Computed values

crystal; symmetry; functional; result
Al2Ni5Pt; R-3m; EAM (force field); volume of the conventional unit cell (hexagonal axes, 24 atoms) 297.2 Å³
ULi4O5; I4/m; SevenNet-0+D3(BJ) (machine-learned potential); "unit cell volume 196.9 Å³; number of formula units Z 2"
AlGaIn2P4; Pm; HSE06; "cell volume 184.0 Å³; number of formula units Z 1"
PtTeSe2S2; P1; rVV10; "unit cell volume 141.3 Å³; number of atoms in the cell 6"
TiZrHfN3; P3m1; SevenNet-l3i5 (machine-learned potential); "unit cell volume (6 atoms) 67.40 Å³; volume per atom 11.23 Å³"
MoW; R-3m; PBEsol; "volume of the unit cell (hexagonal axes, 6 atoms) 95.73 Å³; volume per atom 15.96 Å³"
TiSiN2O; Cc; LDA; "volume of the unit cell 276.0 Å³; number of formula units Z 4; volume per atom 13.80 Å³"
SnNi4Y; Cmmm; PBEsol; "cell volume 177.1 Å³; number of atoms in the cell 12"